| crystal | space group | system | method | median free path of the heat carriers [nm] | median phonon group velocity (heat-carrying modes) [km/s] | median relaxation time of heat-carrying phonons [ps] |
|---|---|---|---|---|---|---|
| monoclinic FeAsSe | P2₁/c, No. 14 | temp. 300 K | DFT-r2SCAN | 69 | 3.3 | 20 |
| Ni2FeAsO6 | R3 | at 600 K | r2SCAN+U | 25 | 3.9 | 5.6 |
| rhombohedral IrCdSr₃O₆ | R3̄c, No. 167 | temp. 300 K | DFT-r2SCAN | 24 | 2.5 | 8.1 |
| orthorhombic Al₂Sr₅As₆ | Pbam, No. 55 | temp. 300 K | r2SCAN+rVV10 | 32 | 2.5 | 12 |
| trigonal CuAgF₆ | P312, No. 149 | temp. 300 K | DFT-r2SCAN | 37 | 2.7 | 12 |
| orthorhombic AlPd₂ | Pnma, No. 62 | temp. 600 K | DFT-r2SCAN | 7.8 | 2.3 | 2.6 |
| orthorhombic calcium indium sulfide | Cccm, No. 66 | temp. 300 K | DFT-r2SCAN | 12 | 2.1 | 5.4 |
| Y2IrO6 | P21/c | at 300 K | DFT-r2SCAN | 35 | 2.5 | 11 |
| perovskite RhPrO₃ | - | temp. 300 K | DFT-r2SCAN | 28 | 2.8 | 10 |
| monoclinic Sn₅O₆ | P2₁/c, No. 14 | temp. 300 K | r2SCAN+rVV10 | 44 | 1.9 | 20 |
| orthorhombic Mn₂AcSr₃O₈ | Amm2, No. 38 | temp. 600 K | r2SCAN+U | 12 | 3.1 | 4.0 |
| Sr2SnO2S2 | C2/m | at 600 K | DFT-r2SCAN | 14 | 2.6 | 5.1 |
| tetragonal praseodymium oxytelluride | I4/mmm, No. 139 | temp. 600 K | DFT-r2SCAN | 6.1 | 2.3 | 3.5 |
| tetragonal CuPS₃ | P4₂/mnm, No. 136 | temp. 300 K | DFT-r2SCAN | 93 | 2.3 | 41 |
| tetragonal ZnBa₂Ge₂O₇ | P4̄2₁m, No. 113 | temp. 300 K | DFT-r2SCAN | 43 | 2.3 | 17 |
| olivine-type InYbCaS₄ | - | temp. 600 K | r2SCAN+rVV10 | 36 | 1.9 | 15 |